Simulation summary

With r2SCAN shifted to the HSE06 gap, we obtain for PaNF (R-3m, #166) a computed E<sub>onset</sub> − E<sub>g</sub> of 0.00 eV, an E<sub>onset</sub> (direct absorption, α = 10/μm) of 0.66 eV, a direct absorption coefficient at 589 nm of 15 per μm and an ideal PCE at 0.5 μm absorber thickness (direct transitions only) of 21.4 %.
With r2SCAN shifted to the HSE06 gap, we obtain for Ca<sub>2</sub>Pb (Pnma, #62) a computed E<sub>onset</sub> − E<sub>g</sub> of 0.74 eV, an E<sub>onset</sub> (direct absorption, α = 10/μm) of 1.42 eV, a direct absorption coefficient at 589 nm of 78 per μm and an ideal PCE at 0.5 μm absorber thickness (direct transitions only) of 5.5 %.
Calculations on CaMnZnH<sub>6</sub> (P6<sub>3</sub>/mmc, #194) with r2SCAN shifted to the HSE06 gap yield a computed E<sub>onset</sub> − E<sub>g</sub> of 0.28 eV, an E<sub>onset</sub> (direct absorption, α = 10/μm) of 2.20 eV, a direct absorption coefficient at 589 nm of 6.3 per μm and an ideal PCE at 0.5 μm absorber thickness (direct transitions only) of 21.2 %.
With r2SCAN+U shifted to the HSE06 gap, we obtain for RbCoFeF<sub>6</sub> (P-1, #2) a computed E<sub>onset</sub> − E<sub>g</sub> of 0.08 eV, an E<sub>onset</sub> (direct absorption, α = 10/μm) of 4.12 eV, a direct absorption coefficient at 589 nm of 0.00 per μm and an ideal PCE at 0.5 μm absorber thickness (direct transitions only) of 4.9 %.
Calculations on Bi<sub>4</sub>MgS<sub>7</sub> (Cm, #8) with r2SCAN+rVV10 shifted to the HSE06 gap yield a computed E<sub>onset</sub> − E<sub>g</sub> of 0.08 eV, an E<sub>onset</sub> (direct absorption, α = 10/μm) of 2.37 eV, a direct absorption coefficient at 589 nm of 1.8 per μm and an ideal PCE at 0.5 μm absorber thickness (direct transitions only) of 23.3 %.
Calculations on K2HgNpS4 (P2/m) with r2SCAN+rVV10 shifted to the HSE06 gap yield a computed E<sub>onset</sub> − E<sub>g</sub> of 0.39 eV, an E<sub>onset</sub> (direct absorption, α = 10/μm) of 3.04 eV, a direct absorption coefficient at 589 nm of 4.8 per μm and an ideal PCE at 0.5 μm absorber thickness (direct transitions only) of 17.1 %.
With r2SCAN+rVV10 shifted to the HSE06 gap, we obtain for ordered W<sub>0.25</sub>Mo<sub>0.75</sub>SeS (P3m1, #156) a computed E<sub>onset</sub> − E<sub>g</sub> of 0.89 eV, an E<sub>onset</sub> (direct absorption, α = 10/μm) of 2.08 eV, a direct absorption coefficient at 589 nm of 11 per μm and an ideal PCE at 0.5 μm absorber thickness (direct transitions only) of 11.5 %.